First-principles data

## FeKAs [P4/nmm]
r2SCAN+rVV10 results
unit cell volume: 134.9 Å³
number of formula units Z: 2